SrZrN2 in R-3m | AM05 | unit cell volume (hexagonal axes, Z = 3): 172.3 Å³ | volume per atom: 14.36 Å³
In3GaNAs3 in P3m1 | DFT-LDA | unit-cell volume (8 atoms): 182.0 Å³ | volume per atom: 22.75 Å³
ordered Hg0.5Zn0.5S in P3m1 | Stillinger-Weber (force field) | cell volume (16 atoms): 357.1 Å³
Mg2AlIn3Se8 in R-3m | DFT (PBEsol) | unit cell volume (hexagonal axes): 1040 Å³ | number of formula units Z: 3
CoNiB in Fmmm | r2SCAN meta-GGA | unit-cell volume: 206.2 Å³ | number of formula units Z: 8 | volume per atom: 8.590 Å³
BaZn2Se3 in Pmn2_1 | r²SCAN+rVV10 | unit cell volume: 326.9 Å³ | number of formula units Z: 2
ordered BaS0.5Te0.5 in R-3m | HSE06 hybrid DFT | volume of the conventional unit cell (hexagonal axes): 454.5 Å³ | number of atoms in the cell: 12
La4PdAg3 in P4/mmm | r2SCAN meta-GGA | volume of the conventional unit cell: 215.8 Å³ | number of formula units Z: 1